Calculated properties

melilite-type FeBa2Ge2O7
functional: r2SCAN+U shifted to the HSE06 gap
refractive index extrapolated to infinite wavelength: 1.78
electronic part of the relative permittivity (εel): 3.16
optical constant n at 589 nm: 1.81
optical birefringence (λ → ∞): 0.027
refractive-index anisotropy at 589 nm: 0.026
direct absorption onset at α = 1 μm⁻¹: 3.87 eV